Computed values

SevenNet-l3i5 (machine-learned potential) gives Hg₂SeTe (No. 160) a unit cell volume (hexagonal axes) of 407.5 Å³ and a number of atoms in the cell of 12.